First-principles data

compound & symmetry & system & method & remark & result \\
\hline
Ru₃Co₂ & No. 139 & -1.2% strain applied along the [001] axis & r2SCAN & doubtful: it relaxed to a cell whose proportions differ from the given one's by over 8% & V/N 13 Å³/atom \\
Sr2MnSO6 & Fm-3m & - & HSE06 & not the ground state & total magnetic moment per atom 0.5 μ_B/atom \\
FeCo₂Al₃ & No. 123 & (100)-oriented surface, terminated by 3 Al, with FeCo₂ beneath & r2SCAN & - & WF 3.3 eV \\
BaNi₂Cu & No. 166 & - & r2SCAN & - & imaginary dielectric function ε2 (interband only) at 3 eV 11; imaginary dielectric function ε2 (interband only) at 5 eV 3.3 \\
Mg₄ZnO₅ & No. 12 & evaluated at temperature T = 600 K & r2SCAN & - & median MFP of heat-carrying phonons 16 nm; κ-weighted median phonon speed 4.8 km s⁻¹; thermal-conductivity-weighted median phonon lifetime 3.0 ps \\
ZrNi₄Al₃ & No. 166 & - & r2SCAN & - & imaginary dielectric function ε2 (interband only) at 0.5 eV 113; imaginary dielectric function ε2 (interband only) at 0.75 eV 50; imaginary dielectric function ε2 (interband only) at 1 eV 29; imaginary dielectric function ε2 (interband only) at 1.25 eV 20; imaginary dielectric function ε2 (interband only) at 1.5 eV 15; imaginary dielectric function ε2 (interband only) at 2 eV 14 \\
Cs₃RbCu₂As₂ & No. 6 & - & r2SCAN+rVV10 & - & formation energy relative to the convex hull 4 meV/atom; cohesive energy of the solid 2.63 eV/atom; volumetric mass density 4.81 g cm⁻³ \\
Sc₄Ir₃ & No. 166 & - & r2SCAN & - & G-modulus 52.5 GPa; Young's modulus 140 GPa; Poisson coefficient 0.33; volumetric mass density 9.65 g cm⁻³; hydrostatic bulk modulus 137 GPa; universal elastic anisotropy (AU) 0.41 \\
LaAg2InF8 & P2/m & - & r2SCAN & - & V/N 15 Å³/atom \\
Ti3Ga & I4/mmm & - & PBEsol+DMFT & - & highest long-lived on-site d-electron moment in the paramagnetic (PM) phase 0.201 μB; largest instantaneous d-shell moment m_inst 1.663 μB; m*/m_band 1.210 \\
melt-quenched amorphous Ga₀.₅₉Al₀.₂₃W₀.₁₃Sn₀.₀₅O₁.₇₂ & - & - & r2SCAN with HSE06's shift & a learned potential made the glass & theoretical Tauc-plot optical bandgap 4.394 eV; refractive index at a wavelength of 633 nm 1.856 \\
MgZn₅Te₂Se₄ & No. 8 & - & MACE-MPA-0+D3(BJ) (machine-learned potential) & - & Hill shear modulus 18.94 GPa; isotropic Young's modulus in the Voigt–Reuss–Hill (VRH) scheme 50.86 GPa; frequency of the highest optical mode at Γ in the computed cell 318.4 cm^-1; ν (Hill average) 0.343; polycrystalline longitudinal elastic wave velocity vl 3.956 km s⁻¹; shear sound speed (polycrystalline) 1.934 km s⁻¹ \\